{"compound": "orthorhombic Ba₄InGe₃", "space_group": "Pmm2, orthorhombic", "method": "r2SCAN", "average Bader volume per Ba atom [Å³]": 32.3, "average Bader volume per In atom [Å³]": 40.3, "average Bader volume per Ge atom [Å³]": 37.6}